compound; symmetry; functional; result
half-Heusler HfPdSn; F-43m; r2SCAN meta-GGA; unit cell volume (12 atoms) 252.8 Å³
GeBi2Sb2Se7; P-3m1; rev-vdW-DF2; unit cell volume (Z = 1) 324.8 Å³
Rb2Gd2TeS3; P3m1; r2SCAN+rVV10; "unit cell volume 237.9 Å³; number of atoms in the cell 8"
Ag₄Cd₂S₇SeSi₂; Pm; r2SCAN meta-GGA; "unit cell volume 362.2 Å³; number of formula units Z 1"